r2SCAN + SOC predicts that electrons in Bi2Sr2O5 (space group Pnma) has a maximum power factor divided by relaxation time at 300 K of 21 ×10¹⁰ W/(m K² s), a maximum power factor divided by relaxation time at 600 K of 45 ×10¹⁰ W/(m K² s) and a maximum power factor divided by relaxation time at 900 K of 66 ×10¹⁰ W/(m K² s).
HSE06 + SOC gives holes in CuGaSeS (space group I212121) a maximum power factor divided by relaxation time at 300 K of 13 ×10¹⁰ W/(m K² s), a maximum power factor divided by relaxation time at 600 K of 44 ×10¹⁰ W/(m K² s) and a maximum power factor divided by relaxation time at 900 K of 73 ×10¹⁰ W/(m K² s).
HSE06 + SOC gives holes in Ru3Zr2Sb2 (space group R3m) a maximum power factor divided by relaxation time at 300 K of 7.6 ×10¹⁰ W/(m K² s), a maximum power factor divided by relaxation time at 600 K of 24 ×10¹⁰ W/(m K² s) and a maximum power factor divided by relaxation time at 900 K of 43 ×10¹⁰ W/(m K² s).
r2SCAN + SOC predicts that holes in Ca2P2S6 (space group P21/c) has a maximum power factor divided by relaxation time at 300 K of 15 ×10¹⁰ W/(m K² s), a maximum power factor divided by relaxation time at 600 K of 21 ×10¹⁰ W/(m K² s) and a maximum power factor divided by relaxation time at 900 K of 21 ×10¹⁰ W/(m K² s).
r2SCAN + SOC predicts that holes in LaScGeO5 (space group C2/c) has a maximum power factor divided by relaxation time at 300 K of 16 ×10¹⁰ W/(m K² s), a maximum power factor divided by relaxation time at 600 K of 29 ×10¹⁰ W/(m K² s) and a maximum power factor divided by relaxation time at 900 K of 29 ×10¹⁰ W/(m K² s).
r2SCAN + SOC predicts that electrons in CuAlS2 (space group P-4m2) has a maximum power factor divided by relaxation time at 300 K of 7.5 ×10¹⁰ W/(m K² s), a maximum power factor divided by relaxation time at 600 K of 31 ×10¹⁰ W/(m K² s) and a maximum power factor divided by relaxation time at 900 K of 70 ×10¹⁰ W/(m K² s).
r2SCAN + SOC predicts that electrons in GeSi3O8 (space group P3221) has a maximum power factor divided by relaxation time at 300 K of 3.0 ×10¹⁰ W/(m K² s), a maximum power factor divided by relaxation time at 600 K of 8.3 ×10¹⁰ W/(m K² s) and a maximum power factor divided by relaxation time at 900 K of 14 ×10¹⁰ W/(m K² s).
HSE06 + SOC gives electrons in CuSbS3 (space group R-3) a (S²σ/τ)_max at T = 300 K subject to abs(S) ≥ 100 μV/K of 4.8 ×10¹⁰ W/(m K² s).